First-principles data

At the r2SCAN level, ZnNa2SiSe4 (I-4) shows a conventional cell volume (Z = 2) of 408.5 Å³.
According to PBEsol, NaK5P2 (P3m1) has a cell volume of 262.0 Å³, a number of atoms in the cell of 8 and a volume per atom of 32.75 Å³.
At the r²SCAN+rVV10 level, BaGeSe2 (P1) shows a unit cell volume (Z = 2) of 233.4 Å³.
At the HSE06 level, Ir2HfSc2 (P-3m1) shows a unit cell volume (5 atoms) of 98.54 Å³ and a volume per atom of 19.71 Å³.
At the PBEsol level, SiWCN (P3m1) shows a volume of the conventional unit cell (Z = 1) of 43.04 Å³.
According to MS2, PbSc3C (Pm-3m) has a conventional cell volume of 94.39 Å³ and a number of atoms in the cell of 5.
According to PBEsol, Zr2SrBaO6 (Amm2) has a unit cell volume of 287.8 Å³ and a number of atoms in the cell of 20.
At the PBEsol level, In2KF7 (Cmmm) shows a cell volume of 301.3 Å³ and a number of formula units Z of 2.
According to PBE, Mg3Ca3N4 (P2/m) has a unit cell volume of 161.6 Å³, a number of formula units Z of 1 and a volume per atom of 16.16 Å³.
According to r²SCAN+U, Ta2CoZn2O8 (C2/c) has a unit cell volume (Z = 4) of 584.0 Å³.
At the PBEsol level, NbTaN2 (Imm2) shows a cell volume V (8 atoms) of 85.25 Å³.
According to PET-OMat-S (machine-learned potential), SC16 AlAs has a unit cell volume (16 atoms) of 346.2 Å³.
According to r²SCAN+rVV10, calcite (CaCO3) has a unit-cell volume (hexagonal axes, 30 atoms) of 363.0 Å³.
At the PBE level, B2 YIr (Pm-3m) shows a unit cell volume of 40.40 Å³ and a number of atoms in the cell of 2.
At the r²SCAN+rVV10 level, Rh2ZnSiS6 (I4_1/amd) shows a unit cell volume of 1428 Å³ and a number of atoms in the cell of 80.
At the r2SCAN level, β-MoSi2 (P6222) shows a volume of the conventional unit cell of 119.7 Å³ and a number of atoms in the cell of 9.
At the r²SCAN+rVV10 level, In8Se (I4/mmm) shows a cell volume V (Z = 2) of 463.9 Å³.
According to r2SCAN, ZnHgBa2N2 (I4/mmm) has a volume of the conventional unit cell of 247.7 Å³ and a number of atoms in the cell of 12.
At the r2SCAN level, NiAs-type TiS shows a unit-cell volume of 59.31 Å³ and a number of atoms in the cell of 4.
According to r²SCAN+rVV10, ThY3P4 (Cmmm) has a unit cell volume of 373.6 Å³, a number of atoms in the cell of 16 and a volume per atom of 23.35 Å³.
According to r²SCAN-L, PdKCsBr4 (I-4m2) has a unit cell volume (14 atoms) of 537.6 Å³.
According to r²SCAN+rVV10, Au17Sr2 (R-3m) has a cell volume V (hexagonal axes, Z = 3) of 1115 Å³.
According to r2SCAN, GaZn2Ti (P4/mmm) has a unit cell volume of 58.60 Å³ and a number of atoms in the cell of 4.
At the r2SCAN level, Sn2BaO5 (Immm) shows a unit-cell volume (16 atoms) of 217.4 Å³.
According to r²SCAN+U+rVV10, SnCrMgCl6 (Cc) has a unit cell volume (36 atoms) of 883.8 Å³ and a volume per atom of 24.55 Å³.
At the r2SCAN level, SnCd2As4 (Pnma) shows a conventional cell volume (28 atoms) of 737.0 Å³.
According to PET-OMAD-S (machine-learned potential), Cs2AuPI6 (P4/mmm) has a conventional cell volume of 366.0 Å³ and a number of formula units Z of 1.
At the LDA level, BaSnWO6 (P312) shows a unit cell volume of 137.4 Å³, a number of atoms in the cell of 9 and a volume per atom of 15.27 Å³.
At the PET-OMat-S (machine-learned potential) level, CoRe3 (P6_3/mmc) shows a cell volume (Z = 2) of 110.7 Å³.
At the r2SCAN level, Au2BaO2 (I4_1/amd) shows a unit cell volume (20 atoms) of 383.2 Å³.
At the PET-OMat-S (machine-learned potential) level, NbHf3C2N2 (R3m) shows a unit cell volume (hexagonal axes) of 285.6 Å³ and a number of formula units Z of 3.
According to rev-vdW-DF2, Ge2SeTe (Pm) has a conventional cell volume (8 atoms) of 215.5 Å³.